r2SCAN+DMFT on the frontier bands at 600 K, paramagnetic gives Ca6VO8 (space group Fm-3m) (bands: r2scan, kelvin: 600) a paramagnet's gap by DMFT on the frontier bands of 3.2 eV and a paramagnet's lasting local moment along one axis by DMFT on the frontier bands of 1 μB. r2SCAN gives a neutral He interstitial in Pt2CuAl (space group P4/mmm) (32-atom cell) a largest shift of a host atom of 0.531 Å. r2SCAN+rVV10 predicts that I4/mmm Cs2HgO2(001) on Fm-3m BaS(100) has a work of separation of 0.624 J/m², a shortest distance across of 2.82 Å and an interface dipole of -2.58 eV. r2SCAN+rVV10 gives Sb₂Te(0001) [P3̄m1] on MoO₃(100) [Pnma] (remark: this method failed a lab check: work of separation) a work of separation of 0.37 J/m². r2SCAN+rVV10 gives Pt₃CrTe₈ (space group C2/m, #12) a sizes of spin moments (with spin-orbit coupling, Cr) of 3.03 μB. r2SCAN+rVV10 with HSE06 band edges predicts that a RuAs₂(001) [Pnnm]/ZnO(101̄0) [P6₃mc] heterostructure has a valence offset (film less substrate) of 2.04 eV and a conduction offset (film less substrate) of 0.51 eV. r2SCAN+rVV10 gives CaZrO₃(010) [Pnma] on Ag(100) [Fm3̄m] (remark: it rests on a soft mode; an idealized interface; this method failed its lab check) an inverse interface capacitance with relaxed ions of 0.7 m²/F and an added equivalent oxide thickness with relaxed ions of 0.2 Å. r2SCAN predicts that Mg₂AgAlS₄ (space group Aem2, #39) (remark: doubtful) has a hole mass (harmonic mean over directions) of 1.215 m_e. vdW-DF-cx predicts that La₄Ir₃Zn (space group Pmm2, #25) (+1.5% axial strain in the [100] direction) has a density of states within about 0.2 eV of the Fermi level of 0.661 states/eV per atom. HSE06 gives In₄BP₄As (space group I4̄m2, #119) (at 1 GPa) a calculated band gap of 0.75 eV. r2SCAN with HSE06 band edges predicts that Na on K's site in KNaS (space group Pnma) (in the growth that favours it most) has a formation energy with Fermi level in mid gap of 0.20 eV. r2SCAN+rVV10 gives SnGeS₃ (space group P2₁/c, #14) an electron mass (at 6° from c) of 0.59 m_e, an electron mass (along b) of 1.4 m_e and an electron mass (at 6° from the normal to the bc plane) of 1.8 m_e. r2SCAN gives Fe2Pd5Pt5 (space group C2/m) a plasma frequency of 4.46 eV, a rms Fermi velocity of 4.00 ×10⁵ m/s, a resistivity times mean free path of 12.4 ×10⁻¹⁶ Ω m², a lowest plasma frequency of 4.19 eV, a highest plasma frequency of 4.69 eV and a resistivity times mean free path along best axis of 11.3 ×10⁻¹⁶ Ω m². r2SCAN gives amorphous Ti59Si29Hf12 oxide (remark: a learned potential made the glass) a static dielectric constant of 15.816. r2SCAN+rVV10 gives α-Hg₃S₂Cl₂ a distance to the next valence band of 0.00 eV. r2SCAN+U gives Ti₂NbO₆ (space group P3̄1m, #162) a shear modulus of 132 GPa, a Young's modulus of 334 GPa, a Poisson ratio of 0.27, a density of 4.90 g/cm³, a hydrostatic bulk modulus of 240 GPa and a universal anisotropy index of 0.31.